Computed values

Calculations on Rb2TlTaO4 (I-4) with r²SCAN yield a unit-cell volume (Z = 2) of 355.2 Å³ and a volume per atom of 22.20 Å³.
With r²SCAN, we obtain for PbGe4O9 (C2) a unit-cell volume of 356.9 Å³ and a number of formula units Z of 2.
With HSE06, we obtain for Cs2AgCuTe2 (Amm2) a unit-cell volume (12 atoms) of 438.5 Å³.
Calculations on BaLaMg17 (R3m) with r²SCAN yield a unit-cell volume (hexagonal axes, Z = 3) of 1461 Å³.
With r²SCAN, we obtain for PbCrSeO6 (C2) a unit-cell volume (18 atoms) of 230.6 Å³ and a volume per atom of 12.81 Å³.
Calculations on Pb5ZnSe6 (C2/m) with PBEsol yield a unit-cell volume (Z = 2) of 641.2 Å³.
With r2SCAN+rVV10, we obtain for SiSe2 (I4_1/a) a unit-cell volume (24 atoms) of 665.8 Å³.
Calculations on Mg4Tb2Fe3Al5 (Ama2) with PBE yield a unit-cell volume (Z = 4) of 1028 Å³.
With rVV10, we obtain for CuSiO3 (Pmma) (remark: not the ground state) a unit-cell volume (10 atoms) of 117.9 Å³.
Calculations on MoCo8 (I4/mmm) with EAM (force field) (remark: doubtful: it relaxed to a cell whose proportions differ from the given one's by over 8%) yield a unit-cell volume (18 atoms) of 210.0 Å³.
With PBEsol, we obtain for La2PdCuGe6 (P4mm) a unit-cell volume of 194.3 Å³ and a number of atoms in the cell of 10.
Calculations on c-BP with r²SCAN yield a unit-cell volume of 93.36 Å³ and a number of formula units Z of 4.
Calculations on C2H4N2Se2 (P2_1/c) with PET-MAD-S 1.6+D3(BJ) (machine-learned potential) (remark: doubtful: it relaxed to a cell whose proportions differ from the given one's by over 8%) yield a unit-cell volume of 257.5 Å³ and a number of atoms in the cell of 20.
With r²SCAN, we obtain for Ta3Nb5Au2 (Amm2) a unit-cell volume of 356.1 Å³ and a number of formula units Z of 2.
With SevenNet-l3i5+D3(BJ) (machine-learned potential), we obtain for YAlN2 (P3m1) a unit-cell volume of 56.85 Å³ and a number of formula units Z of 1.
With PBEsol, we obtain for Mg2SnO4 (Pbam) a unit-cell volume (14 atoms) of 156.2 Å³.